Task: estimate the DFT (PBEsol) result for TlYSSe (P-6m2, no. 187) (-3.6% uniaxial strain along [0001], other dimensions held).
Answer: lowest optical phonon at the zone centre (negative if imaginary) 41.44 cm⁻¹, mean electronic relative permittivity 8.440, long-wavelength refractive index (mean over directions) 2.905 and birefringence (extraordinary less ordinary index) 0.120

Task: estimate the DFT (PBEsol) result for ordered In0.5Ga0.125Al0.375As (I-4m2, no. 119).
Answer: lowest optical phonon at the zone centre (negative if imaginary) 42.02 cm⁻¹, mean lattice thermal conductivity at 300 K 16.34 W/(m K), lattice thermal conductivity across the c axis at 300 K 16.84 W/(m K), lattice thermal conductivity along the c axis at 300 K 15.35 W/(m K) and mean lattice thermal conductivity at 300 K with a single isotope of each element 16.38 W/(m K)

Task: estimate the PET-OMat-S (machine-learned potential) result for ordered ZnS0.5Te0.5 (R3m, no. 160) (+1.8% shear strain between [0001] and [1-100]).
Answer: lowest optical phonon at the zone centre (negative if imaginary) 34.43 cm⁻¹

Task: estimate the DFT-LDA result for AuBiOSe (Cmme).
Answer: lowest optical phonon at the zone centre (negative if imaginary) 18.55 cm⁻¹

Task: estimate the PET-OMAD-S (machine-learned potential) result for MgRhPdGa intermetallic (F-43m, no. 216).
Answer: lowest optical phonon at the zone centre (negative if imaginary) 150.7 cm⁻¹

Q: What does HSE12 give for potassium lithium titanium selenide (K2Li2TiSe4) (C2/m, no. 12)?
A: The lowest optical phonon at the zone centre (negative if imaginary) is -59.99 cm⁻¹.

Q: What does DFT (PBEsol) give for strontium silver gold oxide (Sr2AgAuO4) (C2/m, no. 12)?
A: The lowest optical phonon at the zone centre (negative if imaginary) is 58.52 cm⁻¹.

Task: estimate the SevenNet-0 (machine-learned potential) result for Ge3Si2C (P3m1).
Answer: lowest optical phonon at the zone centre (negative if imaginary) 71.73 cm⁻¹

Q: What does DFT (PBEsol) give for 2H-GaAs (-1% biaxial strain in the (11-20) plane)?
A: The lowest optical phonon at the zone centre (negative if imaginary) is 53.26 cm⁻¹ and the lattice thermal conductivity across the c axis at 300 K is 33.08 W/(m K).
Experimentally, unstrained GaAs (F-43m) has a thermal conductivity of 0.46 W/(cm K) (300 K).

Q: What does MACE-MPA-0 (machine-learned potential) give for alpha-FeBiO3 (-3% biaxial strain in the (0001) plane)?
A: The lowest optical phonon at the zone centre (negative if imaginary) is 90.37 cm⁻¹.

Q: What does DFT (PBEsol) give for Al4CO4 (Cmc21, no. 36) (+1% biaxial strain in the (001) plane)?
A: The lowest optical phonon at the zone centre (negative if imaginary) is 152.2 cm⁻¹, the mean electronic relative permittivity is 3.369 and the long-wavelength refractive index (mean over directions) is 1.835.
As measured, unstrained Al4CO4 (orthorhombic) has a refractive index of 2.01 (at 589 nm, greatest principal value).

Task: estimate the r2SCAN meta-GGA result for HfCr5Ga2 intermetallic (P-4m2, no. 115).
Answer: lowest optical phonon at the zone centre (negative if imaginary) 118.6 cm⁻¹

Task: estimate the r²SCAN+D3(BJ) result for zinc-blende MgSe (F-43m) (+1.5% biaxial strain in the (001) plane).
Answer: lowest optical phonon at the zone centre (negative if imaginary) 270.8 cm⁻¹, mean electronic relative permittivity 4.247, long-wavelength refractive index (mean over directions) 2.061 and birefringence (extraordinary less ordinary index) -0.007
Measurements on unstrained MgSe (phase not stated) find a refractive index of 2.42 (at 589 nm). Measurements on unstrained MgSe (rock-salt, Fm-3m) find an electronic permittivity of 5.95.

Task: estimate the DFT (PBEsol) result for indium gallium selenide (InGaSe3) (Cc, no. 9).
Answer: lowest optical phonon at the zone centre (negative if imaginary) 39.60 cm⁻¹

Task: estimate the HSE06 hybrid DFT result for AuGeAs2 (C2/m, no. 12) (at 20 GPa).
Answer: lowest optical phonon at the zone centre (negative if imaginary) 58.99 cm⁻¹

Task: estimate the DFT (PBEsol) result for CdCo3Al2 intermetallic (P4/mmm, no. 123).
Answer: lowest optical phonon at the zone centre (negative if imaginary) 125.8 cm⁻¹, resistivity from phonons at 300 K (in the basal plane) 7.710 μΩ cm, resistivity from phonons at 300 K (along c) 11.24 μΩ cm, electron-phonon coupling constant λ 0.102 and electrons' mean free path at 300 K 19.36 nm

Q: What does SevenNet-0 (machine-learned potential) give for ordered Mg0.25Zn0.75Se0.5Te0.5 (P3m1, no. 156) (-2.4% biaxial strain in the (0001) plane)?
A: The lowest optical phonon at the zone centre (negative if imaginary) is 19.42 cm⁻¹.

Task: estimate the r2SCAN meta-GGA result for Ca2PtIn intermetallic (P4/mmm, no. 123).
Answer: lowest optical phonon at the zone centre (negative if imaginary) 68.26 cm⁻¹

Task: estimate the r2SCAN meta-GGA result for Ca3MgCu2 intermetallic (P4/mmm, no. 123) (+1% biaxial strain in the (100) plane, other dimensions held).
Answer: lowest optical phonon at the zone centre (negative if imaginary) 67.93 cm⁻¹

Q: What does r2SCAN meta-GGA give for Ru2Al3 intermetallic (I4/mmm, no. 139)?
A: The lowest optical phonon at the zone centre (negative if imaginary) is 148.8 cm⁻¹.

Task: estimate the MACE-MPA-0 (machine-learned potential) result for gold silver indium antimonide (Au2AgInSb) (P3m1, no. 156) (remark: doubtful: it relaxed to a cell whose proportions differ from the given one's by over 8%).
Answer: lowest optical phonon at the zone centre (negative if imaginary) 42.07 cm⁻¹

Task: estimate the r²SCAN+D3(BJ)-ATM result for ordered Ba0.5Sr0.5Te (R-3m, no. 166).
Answer: lowest optical phonon at the zone centre (negative if imaginary) 80.75 cm⁻¹, mean electronic relative permittivity 5.394, long-wavelength refractive index (mean over directions) 2.322 and birefringence (extraordinary less ordinary index) 0.006

Task: estimate the r2SCAN meta-GGA result for bismuth tantalum oxide (BiTaO4) (Cm, no. 8).
Answer: lowest optical phonon at the zone centre (negative if imaginary) 89.78 cm⁻¹, mean electronic relative permittivity 4.778 and long-wavelength refractive index (mean over directions) 2.186

Q: What does r2SCAN meta-GGA give for ordered HgS0.75Se0.25 (I4/mmm, no. 139) (on the lattice of Cd4S3Se)?
A: The lowest optical phonon at the zone centre (negative if imaginary) is 41.61 cm⁻¹.

Q: What does HSE06 hybrid DFT give for Sc2C (P-3m1)?
A: The lowest optical phonon at the zone centre (negative if imaginary) is 203.7 cm⁻¹.

Task: estimate the PET-OMat-S (machine-learned potential) result for YMnSb2 (P4/nmm).
Answer: lowest optical phonon at the zone centre (negative if imaginary) 61.39 cm⁻¹

Task: estimate the DFT (PBEsol) result for lithium zirconium sulfide (Li4ZrS4) (I-42m, no. 121).
Answer: lowest optical phonon at the zone centre (negative if imaginary) 113.1 cm⁻¹, mean electronic relative permittivity 4.097, long-wavelength refractive index (mean over directions) 2.024 and birefringence (extraordinary less ordinary index) -0.006

Task: estimate the PBEsol+D3(BJ) result for ordered RbLiZn0.5Cd0.5Se2 (C222, no. 21).
Answer: lowest optical phonon at the zone centre (negative if imaginary) 59.11 cm⁻¹

Task: estimate the HISS result for iridium germanide (IrGe) (P213, no. 198).
Answer: lowest optical phonon at the zone centre (negative if imaginary) 102.3 cm⁻¹

Q: What does HSE06 hybrid DFT give for Ge5SSeTe3 (Cm) (-1% biaxial strain in the (001) plane)?
A: The lowest optical phonon at the zone centre (negative if imaginary) is 41.89 cm⁻¹.

Q: What does MACE-MPA-0 (machine-learned potential) give for ZnCu2SiS2Se2 (Fmm2, no. 42) (-1% biaxial strain in the (001) plane)?
A: The lowest optical phonon at the zone centre (negative if imaginary) is 69.45 cm⁻¹.

Q: What does DFT (PBEsol) give for ZrHfN2 (Pmmn)?
A: The lowest optical phonon at the zone centre (negative if imaginary) is 119.8 cm⁻¹, the electron-phonon coupling constant λ is 0.673 and the electrons' mean free path at 300 K is 6.032 nm.